formula; symmetry; functional; result
Ag2Te2Se; C2/m; r2SCAN+rVV10; "volume of the conventional unit cell 258.2 Å³; number of atoms in the cell 10"
B2 ScAl; -; SCAN; "unit cell volume 38.08 Å³; number of formula units Z 1"
InGa2Al2As5; #119; GFN1-xTB (tight binding); "conventional cell volume 467.9 Å³; number of formula units Z 2"
orthorhombic dicobalt silicide; -; BEEF-vdW; "conventional cell volume 129.1 Å³; number of formula units Z 4; volume per atom 10.76 Å³"
SnGe3Si2N8; Pm; DFT-PBE; cell volume (14 atoms) 175.8 Å³
La2ZnSi; #38; DFT-PBEsol; cell volume V (Z = 2) 202.5 Å³
Tl2InGaSe4; #121; DFT-PBEsol; "unit cell volume 418.3 Å³; number of formula units Z 2; volume per atom 26.14 Å³"
Ba3MgGeN4; #52; DFT-r2SCAN; "unit cell volume (36 atoms) 666.7 Å³; volume per atom 18.52 Å³"
AgCuI2; #122; r2SCAN+D4; "conventional cell volume 489.6 Å³; number of formula units Z 4"
SrAgSn3; #107; DFT-r2SCAN; "unit cell volume 281.4 Å³; number of atoms in the cell 10; volume per atom 28.14 Å³"
In3PSb2; #156; DFT-PBE; "unit cell volume (Z = 1) 200.9 Å³; volume per atom 33.48 Å³"
GeSi4C5; I-4; PET-MAD-S 1.6 (machine-learned potential); unit cell volume (20 atoms) 213.1 Å³
TaPt2Zn; I4/mmm; DFT-r2SCAN; "unit cell volume 122.5 Å³; number of atoms in the cell 8"
Sc2GaN3; #164; DFT-PBE; cell volume (6 atoms) 65.66 Å³
Ca2PrPbN; #123; DFT-PBE; unit cell volume (5 atoms) 123.4 Å³
GdGaF6; #148; DFT-r2SCAN; "volume of the conventional unit cell (hexagonal axes) 363.6 Å³; number of atoms in the cell 24"
Bi4GeTe6S; #164; r2SCAN+rVV10; "cell volume 386.4 Å³; number of formula units Z 1"
Fe3Sb2O10; #5; r2SCAN+U; "volume of the unit cell 324.3 Å³; number of atoms in the cell 30"
TaTcTe4; #51; r2SCAN+rVV10; "volume of the unit cell 314.8 Å³; number of formula units Z 2; volume per atom 26.23 Å³"
Zr5TiBSb2; #38; DFT-r2SCAN; "cell volume 359.9 Å³; number of atoms in the cell 18; volume per atom 19.99 Å³"
Co4SnSi7; P-43m; GFN1-xTB (tight binding); "volume of the unit cell 167.2 Å³; number of atoms in the cell 12"
TaTiMo10; P-1; PET-MAD-S 1.6 (machine-learned potential); unit cell volume (Z = 1) 190.7 Å³
Al5AsSb4; #119; DFT-r2SCAN; "unit cell volume 562.6 Å³; number of formula units Z 2"
Hg3Zn3TeS2Se3; #157; Stillinger-Weber (force field); unit cell volume (12 atoms) 302.8 Å³